Calculations on Ag₂Al₁₃ [P1̄, triclinic] with DFT-r2SCAN yield a formation energy of 0.0 eV per atom.
Calculations on AuAsTe [Pca2₁, orthorhombic] with r²SCAN+rVV10 yield a formation energy of 0.0 eV per atom.
With DFT-PBEsol, we obtain for Sn₅C₃Si₂ [Cm, monoclinic] a formation energy of 0.6 eV per atom.
With SG4, we obtain for Sr₂AgGa [P4/mmm, tetragonal] a formation energy of -0.2 eV per atom.
Calculations on ScMgIn [P3m1, trigonal] with DFT-r2SCAN yield a formation energy of -0.3 eV per atom.
With DFT-PBE, we obtain for AlB2-type lutetium diboride a formation energy of -0.7 eV per atom.
Calculations on CdHg₃Se₂Te₂ [Cmm2, orthorhombic] with PET-OMAD-S (machine-learned potential) yield a formation energy of -0.2 eV per atom.
With DFT-HSE06, we obtain for Zr2PdN [R-3m] (remark: doubtful: it includes the strain energy of another functional's geometry) a formation energy of -1.2 eV per atom.
With mBEEF, we obtain for thortveitite-type yttrium pyrosilicate a formation energy of -3.6 eV per atom.
Calculations on HgPbSeTe [R3m, rhombohedral] with DFT (LDA) yield a formation energy of -0.1 eV per atom.
With DFT-r2SCAN, we obtain for Ba₃P₃N₇ [P2/c, monoclinic] a formation energy of -1.1 eV per atom.
With DFT-r2SCAN, we obtain for Hf₃WN₆ [Ia3̄, cubic] a formation energy of -1.4 eV per atom.
With DFT-r2SCAN, we obtain for Nb3V2Ge [C2/c] a formation energy of -0.3 eV per atom.
Calculations on CaRu2GeAs [I4mm] with DFT-r2SCAN yield a formation energy of -0.7 eV per atom.
With DFT-r2SCAN, we obtain for La₃Rh₂CuIn₃ [P6̄2m, hexagonal] a formation energy of -0.7 eV per atom.
Calculations on V₆FePt [Amm2, orthorhombic] with DFT-r2SCAN yield a formation energy of -0.2 eV per atom.
Calculations on NO₃Cl (chlorine nitrate) [P2₁2₁2₁, orthorhombic] with r²SCAN+D4 yield a formation energy of -0.1 eV per atom.
Calculations on Cs₂TmLuS₄ [P3̄m1, trigonal] with r²SCAN+rVV10 yield a formation energy of -2.2 eV per atom.
With DFT-HSE06, we obtain for TiCuB [Cmcm] a formation energy of -0.6 eV per atom.
Calculations on Ba₄Ga₅ [P6₃/mmc, hexagonal] with DFT-r2SCAN yield a formation energy of -0.5 eV per atom.
Calculations on Fe₅Ni₄ [I4/mmm, tetragonal] with DFT-r2SCAN yield a formation energy of 0.0 eV per atom.
With r²SCAN+rVV10, we obtain for RbPbHgBr₅ [C2/c, monoclinic] a formation energy of -1.1 eV per atom.
With r²SCAN+rVV10, we obtain for Sr₅Bi₆NiO₁₂Br₆ [Amm2, orthorhombic] a formation energy of -2.0 eV per atom.
With DFT-HSE06, we obtain for V₈Pd [I4/mmm, tetragonal] a formation energy of -0.1 eV per atom.
With DFT-r2SCAN, we obtain for ScInO₃ [R3̄, rhombohedral] a formation energy of -2.8 eV per atom.
With r²SCAN+rVV10, we obtain for GaCrGeS₅ [P1̄, triclinic] a formation energy of -0.7 eV per atom.
With DFT-r2SCAN, we obtain for LiSr₃CdAsS₃ [R3m, rhombohedral] a formation energy of -1.8 eV per atom.
With DFT-HSE06, we obtain for GeZr3C3Sn [Amm2] a formation energy of 0.3 eV per atom.
Calculations on Y₂CoVN₄ [P2₁/c, monoclinic] (ISPIN = 1) with DFT-r2SCAN yield a formation energy of -1.2 eV per atom.
With BEEF-vdW, we obtain for vacancy-ordered double perovskite cesium hexabromotellurate [Fm3̄m, cubic] a formation energy of -1.2 eV per atom.
Calculations on TiNiAs₂ [Pnma, orthorhombic] with DFT-r2SCAN yield a formation energy of -0.7 eV per atom.
Calculations on GaGe [F4̄3m, cubic] (ISPIN = 1) with r²SCAN+rVV10 yield a formation energy of 0.2 eV per atom.